DFT results

Ti3Pd5 in P4/mmm, +1.6% biaxial strain in the (110) plane
functional: DFT-PBEsol
lowest q = 0 optical phonon frequency ν_opt (minus sign if imaginary): 62.03 1/cm